Al₂MgO₄ spinel (Fd3̄m, No. 227), CB electrons / PBEsol on HSE06 bands / highest phonon energy: 106 meV
Sc4Sb3Se (Cmmm) / r2SCAN / highest phonon energy: 31 meV
TaRu3 (P-6m2) / r2SCAN / highest phonon energy: 31 meV
orthorhombic GeMoZr (Pnma, No. 62) / r2SCAN / highest phonon energy: 37 meV
W2NiB2 (Immm) / PBEsol with spin–orbit coupling / highest phonon energy: 85 meV
luzonite Ga₀.₇₅Al₀.₂₅As (P4̄3m, No. 215), free holes / PBEsol on HSE06 bands with spin–orbit coupling / highest phonon energy: 45 meV
hexagonal AlC₂Hf₄Sn (P6̄m2, No. 187) / r2SCAN / highest phonon energy: 78 meV
cubic Ga₁₂PtTb₄ (Im3̄m, No. 229) / r2SCAN / highest phonon energy: 26 meV
NbGa3 (I4/mmm) / r2SCAN / highest phonon energy: 34 meV
tetragonal BC₂Sc₂ (I4/mmm, No. 139) / r2SCAN / highest phonon energy: 170 meV
wurtzite SZn, free holes / PBEsol on HSE06 bands with spin–orbit coupling / highest phonon energy: 43 meV
Sc3GeS2 (Immm) / r2SCAN / highest phonon energy: 37 meV
Ti3AlC2 (P63/mmc) / r2SCAN / highest phonon energy: 88 meV
Pt4Si (P4/nmm) / r2SCAN / highest phonon energy: 52 meV